First-principles data

Crystal, Symmetry, System, Theory, Remark, Result
AuCu12Pd3, No. 123, -, r2SCAN, -, "electrons per atom (filled shells, Pd 4d) 9.5; band centre from the Fermi level (filled shells, Pd 4d) -3.01 eV; electrons per atom (filled shells, Cu 3d) 9.8; band centre from the Fermi level (filled shells, Cu 3d) -2.53 eV; electrons per atom (filled shells, Au 5d) 9.7; band centre from the Fermi level (filled shells, Au 5d) -5.20 eV"
Cu2InRhSc4, No. 166, -, r2SCAN, -, "electrons per atom (filled shells, In 5s) 1.3; band centre from the Fermi level (filled shells, In 5s) -6.13 eV; electrons per atom (filled shells, In 5p) 2.9; band centre from the Fermi level (filled shells, In 5p) -2.37 eV"
GaPdZr, No. 194, -, r2SCAN, -, mean Bader charge (Zr) 1.42 e; mean Bader charge (Pd) -1.17 e; mean Bader charge (Ga) -0.25 e
Sr2PbSnO6, P21/c, -, PBEsol, -, static dielectric constant 20
enargite-type copper thiophosphate, -, "erbium atom occupying a copper lattice site, Wyckoff site 2a, x = 0, y = 0.15, z = 0", r²SCAN with HSE06 band edges, 4f levels left out, transition level above valence band (+2/+1) 1.20 eV; transition level below conduction band (+2/+1) 1.05 eV; transition level above valence band (+1/0) 1.31 eV; transition level below conduction band (+1/0) 0.93 eV; transition level above valence band (0/-2) 1.76 eV; transition level below conduction band (0/-2) 0.48 eV
Al2RuSc, No. 11, -, r2SCAN, -, elastic constant (C44) 54.2 GPa; elastic constant (C55) 45.9 GPa; elastic constant (C66) 79.9 GPa; elastic constant (C15) 1.0 GPa; elastic constant (C25) 11.3 GPa; elastic constant (C35) -8.8 GPa
Dy3HoLi4Te8, No. 166, -, r²SCAN+rVV10 shifted to the HSE06 gap, -, refractive index at 589 nm (across c) 3.25; refractive index at 589 nm (along c) 2.98
Mg4S6Si, No. 9, -, HSE06, -, electronic permittivity 4.18; refractive index 2.04; birefringence 0.030; reflectance below the gap 0.118; electronic polarisability 29.2 Å³ per formula unit
Co3AuSb12, R-3, -, r²SCAN+rVV10, -, mean Bader charge (Co) -0.22 e; mean Bader charge (Au) -0.71 e; mean Bader charge (Sb) 0.11 e
O3SY3, No. 148, -, r²SCAN + SOC, "The undoped crystal's own electrons and holes change the coefficient by 10 μV/K or more up to 10¹⁸ per cm³ at 600 K and up to 10¹⁹ at 900 K, and the second set's often at heavier doping and lower temperature too. Those values, of which some even have their sign reversed, hang on the gap, and on giving electrons and holes the same relaxation time. r2SCAN usually makes a gap too narrow. HSE06 gives these bands a gap of 1.39 eV", undoped conductivity over relaxation time (600 K) 0.0017 ×10¹⁸ per Ω m s; undoped conductivity over relaxation time (900 K) 0.056 ×10¹⁸ per Ω m s
CaSc2Te4, No. 10, -, r²SCAN + SOC, "The undoped crystal's own electrons and holes change the coefficient by 10 μV/K or more up to 10¹⁸ per cm³ at 300 K, up to 10¹⁹ at 600 K and up to 10²⁰ at 900 K, and the second set's often at heavier doping and lower temperature too. Those values hang on the gap, and on giving electrons and holes the same relaxation time. r2SCAN usually makes a gap too narrow. HSE06 gives these bands a gap of 0.54 eV", undoped conductivity over relaxation time (300 K) 0.032 ×10¹⁸ per Ω m s; undoped conductivity over relaxation time (600 K) 0.56 ×10¹⁸ per Ω m s; undoped conductivity over relaxation time (900 K) 1.9 ×10¹⁸ per Ω m s
GePoTe, No. 11, -, rev-vdW-DF2, -, mean distance from Te to its 2 nearest neighbours 2.763 Å
AgO6SbTe, No. 163, hole carriers, r²SCAN + SOC, "The undoped crystal's own electrons and holes change the coefficient by 10 μV/K or more up to 10¹⁸ per cm³ at 600 K and up to 10²⁰ at 900 K, and the second set's often at heavier doping and lower temperature too. Those values, of which some even have their sign reversed, hang on the gap, and on giving electrons and holes the same relaxation time. r2SCAN usually makes a gap too narrow. HSE06 gives these bands a gap of 1.85 eV", Seebeck coefficient at 600 K (doping 1e+18 per cm³) 280 μV/K; Seebeck coefficient at 600 K (doping 1e+19 per cm³) 605 μV/K; Seebeck coefficient at 600 K (doping 1e+20 per cm³) 416 μV/K; Seebeck coefficient at 600 K (doping 1e+21 per cm³) 215 μV/K
PdRb2Rh2S4, No. 69, -, r2SCAN, -, hole mass (along a) 1.3 m_e; hole mass (along b) 1.9 m_e
FeRh(100)/Ca4P2O(001) interface, -, -, r²SCAN+rVV10 with HSE06 band edges, this method failed a lab check: a barrier's change between two metals on one substrate, electron barrier 0.416 eV; hole barrier 1.62 eV
Ba3Ta2Se8, P2, -, r2SCAN, -, r2SCAN gap without the coupling 0.64 eV